Calculated properties

CaSn2O3 (Pnma), electrons / r2SCAN with spin–orbit coupling / thermopower at 300 K for a doping level of 1e+18 cm⁻³ -433 μV K⁻¹ / thermopower at 300 K for a doping level of 1e+19 cm⁻³ -239 μV K⁻¹ / thermopower at 300 K for a doping level of 1e+20 cm⁻³ -80 μV K⁻¹